DFT results

Task: estimate the r²SCAN+rVV10 result for HgTe2 (P-4m2, tetragonal).
Answer: net magnetic moment per f.u. 0.00 μ_B

Q: What does r²SCAN give for KHgF3 (R-3c)?
A: The magnetic moment is 0.00 μB/formula unit.

Q: What does LDA give for FeCo4Al5 (P4/mmm)?
A: The net magnetic moment is 0.06 μB/formula unit.

Task: estimate the r²SCAN result for Ba4Lu2O4(O2)3 (P2/c, monoclinic).
Answer: net moment per formula unit 0.00 μB

Q: What does r²SCAN+rVV10 give for Cr2GeS4 (P2/m) (remark: the magnetic order is undecided)?
A: The magnetic moment is 6.01 μB/formula unit.

Q: What does r²SCAN give for ScTiGaAl5 (P4/mmm)?
A: The total magnetic moment per formula unit is 0.00 μB.

Task: estimate the r²SCAN result for Hf2AlSi3 (Amm2).
Answer: total magnetic moment per formula unit 0.00 μB

Q: What does r²SCAN give for Cu2Si2PN5 (Cmc21, orthorhombic)?
A: The magnetic moment per formula unit is 0.00 μB.

Q: What does r²SCAN give for Ac3CoO6 (Cmc21, orthorhombic) (remark: the magnetic order is undecided)?
A: The magnetic moment per formula unit is 4.0 μB.

Q: What does r²SCAN give for Sr7Ru6O21 (R3, rhombohedral)?
A: The magnetic moment is 4.00 μB/formula unit.

Task: estimate the r²SCAN result for Ca6FeN5 (P63/mcm).
Answer: magnetic moment 0.00 μB/formula unit

Task: estimate the r²SCAN+rVV10 result for barium borate (R3c, rhombohedral).
Answer: net moment per formula unit 0.00 μB